Within r2SCAN+rVV10, HgCdPo<sub>2</sub> (No. 160) is found to have a 5d-projected electron count per Hg site in the occupied bands of 10, a Hg 5d-band center vs. E<sub>F</sub> (occupied states) of -6.97 eV, a 4d-projected electron count per Cd site in the occupied bands of 10, a Cd 4d-band center vs. E<sub>F</sub> (occupied states) of -8.73 eV, a 6p-projected electron count per Po site in the occupied bands of 4.9 and a Po 6p-band center vs. E<sub>F</sub> (occupied states) of -2.18 eV.
Ca<sub>2</sub>Pt<sub>4</sub>AuGe<sub>3</sub> (No. 115) was studied in r²SCAN, where its average QTAIM charge of Ca equals 1.47 e, its average QTAIM charge of Pt equals -0.92 e, its average QTAIM charge of Au equals -0.41 e and its average QTAIM charge of Ge equals 0.38 e.
Ba<sub>2</sub>Zn<sub>2</sub>O<sub>2</sub>TeSe (No. 156) (for T = 300 K) was studied in r²SCAN, where its grain-interior phonon thermal conductivity parallel to a at 100 nm grain size equals 2.6 W/m·K, its lattice thermal conductivity κ<sub>L</sub> of an individual 100 nm crystallite along the b axis equals 2.6 W/m·K and its c-axis κ<sub>ph</sub> within one 100 nm crystallite equals 1.2 W/m·K.
PrBi<sub>7</sub>In<sub>8</sub>O<sub>24</sub> (No. 1) was studied in r2SCANh, where its density equals 8.66 g/cc and its energy above the convex hull of competing phases equals 45 meV/atom.
C<sub>7</sub>H<sub>7</sub>NO<sub>5</sub>S (No. 2) was studied in r2SCAN+rVV10, where its computed lowest direct bandgap equals 2.93 eV.
Within DFT-LDA, SrHgSi (No. 194) is found to have a lowest zone-center optical phonon frequency (negative if imaginary) of 26.76 1/cm.
Within r2SCAN+rVV10, IrOCl<sub>3</sub> (No. 136) is found to have an E<sub>form</sub> of -0.65 eV/atom.
Sc<sub>Si</sub> in pyrochlore-type scandium disilicate was studied in r2SCAN with HSE06 band edges (remark: further charges may be stable), where its ZPL energy for electron capture by the 0 charge state equals 4.47 eV, its lattice relaxation energy for electron capture by the 0 charge state equals 1.35 eV, its mean phonon energy ħω for electron capture at q = 0 equals 76 meV, its lower bound on the electron–phonon coupling strength (Huang–Rhys S) for electron capture at defect charge 0 equals 17.8, its classical barrier for electron capture by multiphonon emission at a center of charge 0 equals 1.80 eV and its luminescence peak if a centre of charge 0 captures an electron radiatively equals 3.12 eV.
N-type carriers in hexagonal YGaO<sub>3</sub> (No. 185) was studied in r2SCAN+SOC, where its maximum power factor divided by relaxation time at room temperature equals 2.5 ×10¹⁰ W/(m K² s) and its maximum power factor divided by relaxation time at 900 K equals 14 ×10¹⁰ W/(m K² s).
Ca3AsP (P21/c) (at 300 K) was studied in r2SCAN+rVV10, where its median mean free path (MFP) of heat-conducting phonons equals 21 nm, its median v<sub>g</sub> (heat carriers) equals 2.6 km s⁻¹ and its median lifetime of heat-carrying phonons equals 7.7 ps.
Bi<sub>2</sub>MnPtO<sub>8</sub> (No. 65) was studied in r²SCAN, where its nearest-neighbour bond length d(Mn–O) equals 1.90 Å, its nearest-neighbour bond length d(Pt–O) equals 1.97 Å and its nearest-neighbour bond length d(Bi–O) equals 2.16 Å.
Within HSE, the (001) surface of Na<sub>2</sub>NbO<sub>2</sub>(AsO<sub>4</sub>) (No. 15) (outermost layer half a layer of O, subsurface O, NaOAs, Nb, 2 O, O, 2 Na, O, 2 O, Nb, NaOAs, O, 2 O and O, from the bulk band edges) is found to have a surface electron affinity χ of 3.73 eV.
Within r2SCAN+rVV10, a-SiCN:H (9 at.% Si, 63 at.% C, 6 at.% N and 22 at.% H, density 2.760 g/cm³) (remark: a learned potential made the glass; the glass is under strong stress; this method failed its lab check; its conductivities tend to be low) is found to have a thermal conductivity at room temperature from Allen-Feldman theory of 1.44 W/m·K and a 300 K thermal diffusivity of 0.691 mm²/s.
B<sub>Si</sub> in hydrogenated amorphous silicon, with 10% H was studied in HSE (remark: this method failed its lab check in oxides; a learned potential made the glass; the carrier often lies away from the defect), where its CTL standard deviation across sites, (0/-1), relative to E<sub>VBM</sub> equals 0.11 eV.
Within r²SCAN, MgZnS<sub>2</sub> (No. 122) is found to have a maximum Pockels coefficient r<sub>max</sub> of 1.03 pm/V, a largest product of the cubed refractive index and the Pockels coefficient of 9.81 pm/V and a largest electro-optic n³r normalised to the permittivity along the field of 1.34 pm/V.
FrRaNbSe<sub>4</sub> (No. 11) was studied in r2SCAN+rVV10, where its distance to the convex hull equals 0.0 meV/atom, its density equals 5.62 g/cc and its spin-orbit-corrected formation energy per atom equals -1.505 eV/atom.
Ba<sub>2</sub>BiAsO<sub>6</sub> (No. 225) was studied in r²SCAN, where its electron band mass equals 0.31 m0.
Within r²SCAN, ErYO<sub>2</sub>(OH)<sub>2</sub> (No. 6) is found to have an electric field gradient V<sub>zz</sub> at Y of -1.86 ×10²¹ V/m² and an electric field gradient asymmetry η at the yttrium nucleus of 0.31.
Within r2SCAN+SOC, ThCN (No. 12) is found to have a Seebeck coefficient along the most conductive principal axis at 900 K without doping of 39 μV/K, an undoped Seebeck coefficient along the second-best conducting direction at 900 K of 714 μV/K and a Seebeck coefficient α without doping (third most conductive axis, T = 900 K) of -1039 μV/K.
Within r²SCAN, Cu6Zn (R-3) is found to have a Cu 3d partial density of states at the Fermi level per eV per Cu atom of 0.10 and a Zn 3d partial density of states at the Fermi level per eV per Zn atom of 0.008.
RuOCl<sub>2</sub> (No. 71) was studied in r2SCAN+rVV10, where its frequency of the highest phonon mode equals 912 1/cm, its maximum ω<sub>LO</sub>(Γ) equals 838 1/cm, its phonon band centre equals 291 1/cm, its Debye characteristic temperature from the first moment of the phonon spectrum equals 559 K, its largest frequency gap in the phonon band structure equals 229 1/cm and its zero-point energy equals 54.2 meV/atom.
Pt2Ag2B (P4/mbm) was studied in r²SCAN, where its bare Drude plasma energy equals 4.45 eV, its smallest principal Drude plasma energy ħω_p equals 3.59 eV, its energy of the lowest plasmon mode equals 1.48 eV, its width of the transparency window above the plasmon equals 0.00 eV, its total solar absorptance of an opaque surface equals 53 % and its daylight transmission at 10 nm thickness equals 31 %.
MgAu(110) deposited on Cu<sub>2</sub>GeS<sub>3</sub>(010) was studied in r2SCAN+rVV10 with HSE06 band edges (remark: this method failed a lab check: a barrier's change between two metals on one substrate), where its Φ<sub>Bn</sub> equals 0.51 eV and its Φ<sub>Bp</sub> equals 0.72 eV.
Within HSE, Nb3MoS6 (P6322) is found to have a max abs(m) in Mo atomic spheres of 0.67 Bohr magnetons.